formula  symmetry  case  theory  remark  result
CaRh2Sn4  Pnma  Sn-119 Mossbauer data  DFT-r2SCAN  -  mean IS (vs. CaSnO3 or SnO2) 1.89 mm/s
Hf2Zr7  P-62m  -  DFT-r2SCAN  -  imaginary part of the interband dielectric function at 0.5 eV 64; imaginary part of the interband dielectric function at 0.75 eV 57; imaginary part of the interband dielectric function at 1 eV 43; imaginary part of the interband dielectric function at 1.25 eV 41; imaginary part of the interband dielectric function at 1.5 eV 34; imaginary part of the interband dielectric function at 2 eV 28
AgCuCdSiS4  I-4  Va_Cd defect  r2SCAN with HSE06 band edges  further charges may be stable  unpaired electron number in the q = 0 state 0.00; unpaired electron number in the q = -1 state 1; unpaired electron number in the q = -2 state 0.00
Ti2CuGe  P4/mmm  +1% biaxial strain parallel to (001)  DFT-r2SCAN  -  lowest zone-centre optic mode frequency (negative when imaginary) 111.2 cm⁻¹
Cs4LiNp3O12  Immm  -  DFT-r2SCAN  -  energy above the ground-state hull 50 meV atom⁻¹; crystal binding energy relative to isolated atoms 5.22 eV/atom; calculated density 6.93 g cm⁻³; E_form (SOC) -2.679 eV/atom
TmFePt4  F-43m  double counting: fixed, bands: pbesol, kelvin: 600  PBEsol+DMFT at 600 K with a fixed double counting, paramagnetic  4f levels left out; 4f moments left out  calculated paramagnetic-phase band gap from dynamical mean-field theory 0.0 eV; maximum persistent local magnetic moment along one axis in the paramagnetic state (DMFT) 2.90 Bohr magnetons; largest equal-time local moment along one axis in DMFT 2.99 Bohr magnetons
Y4PdAu3(011) slab  Pmm2  Au-terminated, with Y, Y, Au and Pd beneath and, on the other side, Au-terminated, with Y beneath  DFT-r2SCAN  -  surface energy γ̄ (mean of top and bottom surfaces) 1.38 J/m2; half the trace of the mean surface stress tensor (tensile positive) 0.4 N/m
CuHfSnO5  Cc  -  r2SCAN+rVV10  -  calculated density 7.68 g cm⁻³; energy above the lowest-energy combination of other phases 177 meV atom⁻¹; crystal binding energy relative to isolated atoms 5.77 eV/atom